Calculated properties

- trigonal ordered In₀.₅Ga₀.₅P₀.₂₅Sb₀.₇₅ in P3m1: PET-MAD-S 1.6 (machine-learned potential) unit cell volume (8 atoms) 237.8 Å³, volume per atom 29.73 Å³
- TmSb15Br48 in Cm: HSE06+D3 unit cell volume 4014 Å³, number of formula units Z 2
- rhombohedral LiAlCr₃VO₈ in R3m: r²SCAN+U unit cell volume (hexagonal axes) 416.6 Å³, number of formula units Z 3
- monoclinic Ga₂Al₃As₂Sb₂P in Cm: PET-OMAD-S (machine-learned potential) unit cell volume 490.5 Å³, number of formula units Z 2, volume per atom 24.53 Å³
- tetragonal YFe₂Co₉ in P4/mbm: r²SCAN unit cell volume 299.0 Å³, number of atoms in the cell 24
- tetragonal VRe₈ in I4/mmm: r²SCAN unit cell volume 263.1 Å³, number of formula units Z 2
- hexagonal AuCN in P6mm: sX-LDA unit cell volume (3 atoms) 50.95 Å³, volume per atom 16.98 Å³
- monoclinic ScGaAl₂N₄ in Pm: GGA-PBEsol unit cell volume 92.69 Å³, number of formula units Z 1
- CuSbS2 in Pnma: r²SCAN unit cell volume (16 atoms) 335.8 Å³, volume per atom 20.99 Å³
- triclinic C₉H₁₁Br₂NO₂ in P1̄: r²SCAN+rVV10 unit cell volume 477.5 Å³, number of formula units Z 2
- hexagonal InAlO₃ in P6₃/mmc: GGA-PBEsol unit cell volume 109.3 Å³, number of atoms in the cell 10, volume per atom 10.93 Å³
- rhombohedral ZnPt₂In₃ in R3m: SCAN unit cell volume (hexagonal axes, Z = 3) 364.9 Å³, volume per atom 20.27 Å³
- tetragonal LiZr₃In₄ in P4/mmm: r²SCAN unit cell volume 167.6 Å³, number of formula units Z 1, volume per atom 20.95 Å³
- Hf2WSi2Ge in Cmmm: r²SCAN+SOC unit cell volume (12 atoms) 198.3 Å³, volume per atom 16.52 Å³
- tetragonal Ti₄P₅ in I4/m: GGA-PBEsol unit cell volume (18 atoms) 287.5 Å³
- monoclinic GeTaN₃ in C2/m: r²SCAN unit cell volume (40 atoms) 504.0 Å³
- chalcopyrite LiGaTe₂: GGA-PBEsol unit cell volume (Z = 4) 469.7 Å³, volume per atom 29.36 Å³
- tetragonal EuNb₄O₆ in P4/mmm: r²SCAN unit cell volume (Z = 1) 140.4 Å³
- C4H14Br2CoN2O6 in P21/c: HISS unit cell volume (58 atoms) 678.0 Å³
- YBiZrO4Se in R3m: r²SCAN+rVV10 unit cell volume (hexagonal axes) 366.0 Å³, number of formula units Z 3
- tetragonal MoAl₈ in I4/mmm: r²SCAN unit cell volume 281.1 Å³, number of formula units Z 2
- orthorhombic AgSb in Cmcm: PET-OMat-S (machine-learned potential) unit cell volume 185.2 Å³, number of atoms in the cell 8, volume per atom 23.15 Å³
- forsterite (Mg₂SiO₄): optB86b-vdW unit cell volume (Z = 4) 293.4 Å³, volume per atom 10.48 Å³
- LaYAgZn in F-43m: AM05 unit cell volume (Z = 4) 387.0 Å³, volume per atom 24.19 Å³